| Compound | Symmetry | Theory | Result |
|---|---|---|---|
| W$_{2}$V$_{2}$CN$_{3}$ | Pmm2 | HSE03 | conventional cell volume 74.78 Å³; number of atoms in the cell 8 |
| ReSSe | R3m | DFT-LDA | cell volume (hexagonal axes) 158.2 Å³; number of formula units Z 3 |
| AlGaTbNdO$_{6}$ | P$\bar{1}$ | hybrid DFT (HSE06) | cell volume V (Z = 2) 217.4 Å³; volume per atom 10.87 Å³ |
| CIF$_{3}$ | Cmce | r2SCAN+rVV10 | conventional cell volume (Z = 8) 782.8 Å³; volume per atom 19.57 Å³ |